DFT results

| compound | theory | remark | electron Schottky barrier [eV] | hole Schottky barrier [eV] |
|---|---|---|---|---|
| ε-Cu15Si4(110)/cubic Sc2O3(110) interface | r²SCAN+rVV10 with HSE06 band edges | this method failed a lab check: a barrier's change between two metals on one substrate | 1.89 | 3.79 |
| tetragonal MoO2(101)/trirutile Bi2MgO6(101) interface | r²SCAN+rVV10 with HSE06 band edges | this method failed a lab check: a barrier's change between two metals on one substrate | -1.09 | 2.16 |